DFT results

1. ScAl2Ge2 [#164]: r²SCAN DOS at EF 0.36 per eV per atom
2. BaTa2F12 [#1]: r²SCAN electron Fröhlich parameter αe 31.4, hole Fröhlich coupling constant 30.3, mean energy of the longitudinal polar phonons 38 meV
3. ordered Cs0.5Rb0.5NaS [#99]: r²SCAN directionally averaged hole effective mass (harmonic mean) 1.376 m₀
4. TiTaVO6 [P42nm]: r2SCAN+U atomic volume 11 Å³/atom
5. Tl2Sr(TeO3)2 [C2/m]: r2SCAN+rVV10 density-of-states mass md* for holes 1.3 m₀, NV (300 K) 3.9e+19 cm⁻³, energy offset between the first and second valence bands 0.54 eV
6. spinel Sn3N4, at 300 K: r²SCAN frequency at which the normalised accumulated lattice thermal conductivity reaches 50% 67 1/cm, frequency at which the normalised accumulated lattice thermal conductivity reaches 90% 161 1/cm
7. perovskite GdNiO3 [#62]: HSE06 DOS near EF (about ±0.4 eV) 0.093 states/eV per atom, spin polarization near EF 100 %, highest spin moment of any atom 6.934 Bohr magnetons
8. V3O5F [#31]: r2SCAN+U and HSE06 (remark: signs depend on the cell's orientation) e15 component of the piezoelectric stress tensor -0.27 C m⁻², e24 component of the piezoelectric stress tensor 1.30 C m⁻², e31 component of the piezoelectric stress tensor 0.67 C m⁻², e32 component of the piezoelectric stress tensor 0.29 C m⁻², e33 component of the piezoelectric stress tensor 0.53 C m⁻²
9. TbCuGe [#186]: r²SCAN incompressibility 87 GPa
10. Mg2NiO3 [#164], (11-20)-oriented surface, 4.5 Å film: PBEsol highest spin moment of any atom 1.126 Bohr magnetons
11. Cr2Ni21B6 [#225]: PBE atomic volume 10 Å³/atom
12. IrBr3 [#12], at 300 K: r2SCAN+rVV10 percentage ratio of third-order to harmonic forces under classical thermal sampling 16, four-phonon scattering as a percentage of all scattering of heat-carrying phonons 7, percentage of lattice thermal conductivity from wave-like tunnelling 1
13. C14H12N2O4 [P-1]: BEEF-vdW computed Eg^dir 2.921 eV
14. BaHAsO4·H2O [#61]: r²SCAN electric field gradient (EFG) Vzz at barium nuclei 8.45 ×10²¹ V/m², asymmetry parameter η of the Ba EFG tensor 0.55, magnitude of e²qQ/h at the Ba site 48.2 MHz, max. NQR freq. (Ba) 25.3 MHz, electric field gradient (EFG) Vzz at arsenic nuclei 10.3 ×10²¹ V/m², asymmetry parameter η of the As EFG tensor 0.08
15. Rb2AlF5 [#123]: r²SCAN band gap pressure coefficient 146 meV/GPa, computed band gap volume deformation potential -4.07 eV, computed change in the smallest direct energy gap per unit volumetric strain -4.10 eV, bulk modulus (K) 27.9 GPa
16. MnZn2H5 [Imm2]: r²SCAN electron density-of-states effective mass 2.4 m₀, effective DOS Nc (T = 300 K) 9.4e+19 cm⁻³, splitting between the lowest and second-lowest conduction bands 1.14 eV, hole effective mass mp* 2.8 m₀, density-of-states mass md* for holes 4.2 m₀, NV (300 K) 2.2e+20 cm⁻³